First-principles data

Within r²SCAN, Sr2ZnRhO5 in Cmc21 is found to have a valence band effective density of states N_v at 300 K of 8.1e+19 cm^-3, a valence-band separation E_v1 − E_v2 within the VBM spin channel of 0.00 eV and an E_VBM − E_VBM(opposite spin) of 0.11 eV.
Within r2SCAN+rVV10, Na2NpPuCl8 in P2/m is found to have a valence band effective density of states N_v at 300 K of 6.4e+20 cm^-3, a valence-band separation E_v1 − E_v2 within the VBM spin channel of 0.07 eV and an E_VBM − E_VBM(opposite spin) of 2.59 eV.